{"formula": "Ag₂BaS₂", "sg": "P3̄m1", "xc": "GGA-PBEsol", "cell volume V (Z = 1) [Å³]": 115.1}
{"formula": "Ga₂O₃SSr", "sg": "P3̄1c", "xc": "r2SCANh", "cell volume [Å³]": 453.3, "number of formula units Z": 4}